Computed values

DFT (r2SCAN) run on La2Rh3Si5 [Ibam] finished: unscreened Drude ħω_p = 2.60 eV, lowest principal unscreened plasma frequency = 2.17 eV, position of the lowest plasmon resonance = 16.13 eV, solar absorptance at zero transmittance = 48 %, VLT (10 nm film) = 33 %, width of the photon-energy range with hyperbolic dispersion = 0.00 eV
DFT (LDA) run on Hf2ZrTi5N8 [R3m] finished: D(E) averaged from about 0.4 eV below to about 0.4 eV above E_F = 0.392 states/eV per atom
r²SCAN + spin-orbit coupling run on CuScTe2 [C2/m] (remark: The undoped crystal's own electrons and holes change the coefficient by 10 μV/K or more up to 10¹⁸ per cm³ at 300 K, up to 10¹⁹ at 600 K and up to 10²⁰ at 900 K, and the second set's often at heavier doping and lower temperature too. Those values hang on the gap, and on giving electrons and holes the same relaxation time. r2SCAN usually makes a gap too narrow. HSE06 gives these bands a gap of 0.48 eV) finished: Seebeck coefficient S (undoped, DOS scattering, 300 K) = 203 μV/K, Seebeck coefficient S (undoped, DOS scattering, 600 K) = 141 μV/K, Seebeck coefficient S (undoped, DOS scattering, 900 K) = 124 μV/K
DFT (r2SCAN) run on RhPdIn2 [P4/mmm] finished: Rh-4d N(E_F) per eV per Rh atom = 0.89, Pd-4d N(E_F) per eV per Pd atom = 0.25, In-5s N(E_F) per eV per In atom = 0.047, In-5p N(E_F) per eV per In atom = 0.29
r²SCAN shifted to the HSE06 gap run on LiS2Sb [R-3] finished: n(E ⊥ c) at 589 nm = 3.16, refractive index for 589 nm light polarised parallel to the c-axis = 2.91
DFT (r2SCAN) run on GaGePd14 [Amm2] finished: nearest-neighbour Pd–Ge distance = 2.53 angstrom, nearest-neighbour Pd–Ga distance = 2.55 angstrom, distance between nearest palladium atoms = 2.68 angstrom
PBEsol + spin-orbit coupling run on Ba4Ga3Pt [Pmm2] finished: Drude plasma frequency = 2.2 eV, RMS Fermi speed = 0.27 ×10⁶ m/s, sum of the spin-up and spin-down DOS at the Fermi energy = 0.85 per eV per atom, total e–ph coupling constant = 0.81, electron–phonon transport coupling constant λ_tr = 0.79, phonon energy at which the cumulative transport electron-phonon coupling reaches half its total = 6.6 meV
hybrid DFT (HSE06) run on half-Heusler BiErPt, (001) plane strained biaxially by +2%, remaining dimensions unchanged finished: calculated VBM–CBM gap = 0.00 eV
r²SCAN + spin-orbit coupling run on Ba2Ti7O16 [R-3], electrons (remark: The electrons are so heavy that they may hop rather than move in bands, which the calculation assumes) finished: thermoelectric power at 900 K and a carrier density of 1e+18 cm⁻³ = -876 μV/K, thermoelectric power at 900 K and a carrier density of 1e+19 cm⁻³ = -677 μV/K, thermoelectric power at 900 K and a carrier density of 1e+20 cm⁻³ = -478 μV/K, thermoelectric power at 900 K and a carrier density of 1e+21 cm⁻³ = -278 μV/K
vdW-DF2 run on Ag3Cl5 [C2/m], +1% uniaxial strain along [010] finished: average volume per atom = 26.8 Å³/atom
r²SCAN+D3(BJ) run on C18H14O2S2 [P-1] finished: formation enthalpy = -0.09 eV/atom
r²SCAN+rVV10 run on CsCoUS3 [Cmcm] finished: energy above hull (E_hull) = 0.0 meV/atom, cohesive energy (E_coh) = 4.96 eV/atom, density = 5.63 g/cm^3, formation energy E_f calculated with spin–orbit coupling (SOC) = -1.459 eV/atom
DFT (r2SCAN) run on Ba3GdRe2O9 [P63/mmc] (remark: may be too low, without LO-TO splitting) finished: frequency of the highest phonon mode = 798 cm^-1
G0W0+BSE run on F6HgMgNa2 [R3] finished: ground-state direct-exciton binding energy = 2.190 eV, lowest bright exciton energy = 4.839 eV, refractive index at λ = 589 nm from the Bethe–Salpeter equation = 1.486
DFT (r2SCAN) run on LaBO3 [Cmcm] finished: hole effective mass along [001] = 1.4 m0, m*_h,b = 3.4 m0, m*_h,a = 14 m0
hybrid DFT (HSE06) run on anatase titanium dioxide [I41/amd], complex of substitutional Nb on the Ti site and substitutional Al on the Ti site (remark: the host may rearrange around Al_Ti–Nb_Ti(+2); the host may rearrange around Al_Ti(+1)) finished: pair binding energy ((Al_{Ti}-Nb_{Ti})²⁺ from Al_{Ti}⁺ + Nb_{Ti}⁺, positive if bound) = 0.02 eV
DFT (r2SCAN) run on Pd5Sc [Cmmm] finished: distance between nearest palladium atoms = 2.78 angstrom, nearest-neighbour Sc–Pd distance = 2.78 angstrom
RPBE run on Ni4TeZn3 [P4/nmm], (001) surface, slab: large finished: RPBE adsorption energy of H = 0.13 eV, DFT-RPBE OOH adsorption energy = 4.55 eV, H adsorption energy minus OOH adsorption energy (RPBE) = -4.42 eV
AM05 run on Al4Se3S3 [P1] finished: average volume per atom = 23.6 Å³/atom
DFT (r2SCAN) run on CaBeNH [P3m1] finished: elastic Debye temperature θ_D = 654.1 K
DFT (r2SCAN) run on Ag3Ge3P6Sn2 [I-43m], (110) surface, outermost layer Ag2Sn2P2, subsurface 2 Ag finished: E_vac − E_F = 4.82 eV
r²SCAN+U and PBEsol+U run on nickel gallate [P4122] finished: static dielectric constant ε_0 = 10.2
DFT (r2SCAN) run on SrPt5Ge3 [Cmcm] finished: EFG tensor eigenvalue V_zz for Sr = -0.99 ×10²¹ V/m², asymmetry parameter η of the Sr EFG tensor = 0.08, abs(C_Q) for Sr = 7.30 MHz, maximum strontium nuclear quadrupole resonance (NQR) frequency = 1.22 MHz
r²SCAN+U+rVV10 run on KCuMnCl5 [C2/c] finished: mean Mn spin magnetic moment including the spin polarization it induces = 4 μB
r²SCAN+U run on AuCr3O8 [C2/m] finished: electron effective mass at 14° from [101] = 4.2 m0, electron effective mass along the b axis = 8.2 m0, electron effective mass at 18° from [10−1] = 8.7 m0
DFT (r2SCAN) run on tetragonal PbTiO3 [P4mm], Ag substituting for Ti, 1 in 8 (remark: doubtful: the moment doesn't fit the electron count, so bands are partly filled on this k-mesh) finished: net magnetic moment of the simulation cell (spin only) = 0.852 μB, maximum atom-resolved spin moment = 0.427 μB
r²SCAN+rVV10 run on MgOSc3 [Pm-3m] finished: magnetic moment per atom = 0.00 Bohr magnetons per atom
GW (G₀W₀@r²SCAN) run on Ag2BeGeS4 [I-4] finished: calculated VBM–CBM gap = 2.80 eV
a dielectric-dependent hybrid + spin-orbit coupling run on β-Al0.25In0.5Ga1.25O3/β-Al0.5In0.25Ga1.25O3 heterostructure on a (010) β-Ga2O3 substrate finished: barrier height for electrons going from β-Al0.25In0.5Ga1.25O3 to β-Al0.5In0.25Ga1.25O3 = 0.535 eV, calculated E_g(β-Al0.25In0.5Ga1.25O3) = 4.58 eV, calculated E_g(β-Al0.5In0.25Ga1.25O3) = 5.17 eV
HISS run on ordered Sn0.5Ge2.5N4 [F-43m], under biaxial strain of -0.8% in the (001) plane finished: calculated smallest direct gap = 4.045 eV
DFT (r2SCAN) run on Dy4Rh7Ge6 [Im-3m] finished: incompressibility = 147 GPa
r²SCAN+U+rVV10 run on K2CoBr2Cl4 [C2/m] finished: magnetic moment at the Co site = 1.80 μB, magnetic moment at the Br site = -0.14 μB, magnetic moment at the Cl site = -0.09 μB